formula, symmetry, system, theory, remark, result
tetragonal GaPt2SrGe, "P4/nmm, no. 129", -, DFT (r2SCAN), -, DOS at the Fermi level (SOC included) 0.54 per eV per atom
triclinic RbSeS2, "P1, no. 1", -, r2SCAN+rVV10, -, formation energy -0.6 eV per atom
tetragonal AgBaTeF, "P4/nmm, no. 129", -, r2SCAN+rVV10, without LO-TO splitting, highest-frequency Γ mode without LO–TO splitting 249 1/cm
rhombohedral Ga3AgFr2F12, "R-3m, no. 166", -, DFT (r2SCAN), -, number of electrons in occupied 4d states per Ag atom 10; VBM-referenced center of mass of the occupied Ag 4d partial DOS -0.53 eV; number of electrons in occupied 4s states per Ga atom 0.4; VBM-referenced center of mass of the occupied Ga 4s partial DOS -7.81 eV; number of electrons in occupied 4p states per Ga atom 0.6; VBM-referenced center of mass of the occupied Ga 4p partial DOS -5.77 eV
monoclinic Tl2Te, "C2/c, no. 15", -, PBE0, -, theoretical Eg^dir 1.56 eV
hexagonal Hf3Rb2Te7, "P6_3/m, no. 176", -, hybrid DFT (HSE06), -, theoretical Eg^dir 1.32 eV
monoclinic TaI3Br, "C2/m, no. 12", -, SevenNet-0+D3(BJ) (machine-learned potential), -, bulk elastic modulus 19 GPa
trigonal TiLaSbO6, "P312, no. 149", temp. 600 K, DFT (r2SCAN), -, grain-interior phonon thermal conductivity parallel to a at 100 nm grain size 2.5 W/m-K; lattice thermal conductivity along the b axis within a single 100 nm grain 2.5 W/m-K; c-axis κph within one 100 nm crystallite 2.0 W/m-K
monoclinic PaCe2Rb2Se6, "C2/m, no. 12", -, r2SCAN+rVV10, -, number of electrons in occupied 4p states per Rb atom 6.0; VBM-referenced center of mass of the occupied Rb 4p partial DOS -11.84 eV; number of electrons in occupied 5d states per Ce atom 1.7; number of electrons in occupied 4f states per Ce atom 1.2; VBM-referenced center of mass of the occupied Ce 4f partial DOS -0.46 eV; number of electrons in occupied 6d states per Pa atom 2.4
double perovskite OsInSr2O6, -, -, DFT (r2SCAN), -, electron effective mass me* at 10° from the (001) normal 2.0 m0; conduction-band effective mass along b 3.3 m0; me* (10° from [100]) 3.3 m0
tetragonal In2AuIr2La5, "P4/mbm, no. 127", -, DFT (r2SCAN), -, number of electrons in occupied 5d states per Au atom 9.6; centre of gravity of the occupied Au 5d states with respect to the Fermi energy -4.98 eV; number of electrons in occupied 5s states per In atom 1.3; centre of gravity of the occupied In 5s states with respect to the Fermi energy -5.22 eV; number of electrons in occupied 5p states per In atom 2.0; centre of gravity of the occupied In 5p states with respect to the Fermi energy -1.53 eV
Cu3GaSe4, I-42m, -, DFT (r2SCAN), -, formation energy -0.4 eV per atom
cubic IrVGe, "F-43m, no. 216", "(311)-oriented surface, top layer a half layer of Ir, then V, from the bulk band edges", DFT (r2SCAN), -, surface electron affinity 3.8 eV
monoclinic Np2PbCs2Se6, "C2/m, no. 12", -, r2SCAN+rVV10, -, energy separation to the next valence band of the same spin 0.01 eV
tetragonal AlZr4Si, "P4/mcc, no. 124", -, DFT (r2SCAN), -, zirconium 4d density of states at the Fermi energy per eV per zirconium atom 0.84; aluminum 3p density of states at the Fermi energy per eV per aluminum atom 0.37; silicon 3p density of states at the Fermi energy per eV per silicon atom 0.16
LuMg (111) [Pm-3m]/copper (111) [Fm-3m] interface, -, -, r2SCAN+rVV10, -, work of interfacial separation 2.72 J/m²; shortest interatomic distance across the interface 2.45 angstrom; ΔΦ (LuMg relative to Cu) -1.94 eV
orthorhombic RhHf3C, "Cmcm, no. 63", -, DFT (r2SCAN), -, modulus of elasticity in shear 66.5 GPa; Young's modulus (Y) 177 GPa; Poisson's ratio ν 0.33; D_calc 12.9 g/cc; hydrostatic bulk modulus 174 GPa; universal elastic anisotropy index 0.61
orthorhombic HgNaPO4, "Cmcm, no. 63", -, r2SCAN shifted to the HSE06 gap, -, direct absorption edge (α = 1 μm⁻¹) 4.62 eV; theoretical absorption onset relative to the band gap 1.30 eV; direct absorption edge (α = 10 μm⁻¹) 5.12 eV; α_dir(589 nm) 0.00 per μm; photovoltaic efficiency limit of a 0.5 μm film from direct optical transitions 0.0 %
Sc6Ru5Ge, Immm, -, DFT (r2SCAN), -, interband ε2 averaged over 800–2500 nm 44
selenium (10-10) [P3_121]/niobium pentoxide (001) [C2/c] interface, -, -, r2SCAN+rVV10, -, work of interfacial separation 0.289 J/m²; shortest interatomic distance across the interface 2.78 angstrom; dipole-induced potential shift at the interface -0.455 eV
Ti2In2N, R-3m, "(10-11) surface, ending in In over In", DFT (r2SCAN), -, work function Φ 4.0 eV
trigonal Mg2CaP2, "P-3m1, no. 164", temp. 600 K, DFT (r2SCAN), -, median mean free path of heat carriers 13 nm; v_median of heat-carrying phonons 3.9 km s⁻¹; median τph (heat carriers) 3.1 ps
orthorhombic TiMnCaSrO6, "Pma2, no. 28", -, r2SCAN+U, -, "dE_g/dP 24.2 meV/GPa; theoretical band-gap deformation potential dE_g/d ln V -4.52 eV; theoretical direct-gap volume deformation potential aV -4.52 eV; relative change in magnetic moment per unit volumetric strain, (dM/M)/(dV/V) 0.49; hydrostatic bulk modulus 187 GPa"
WMoSe4, P-3m1, -, r2SCAN and r2SCAN+rVV10, -, highest polar LO phonon frequency 355 1/cm